Computed values

Task: estimate the r²SCAN result for ordered Cu3Ge0.5Si0.5 (P4/mmm).
Answer: bulk modulus B 152 GPa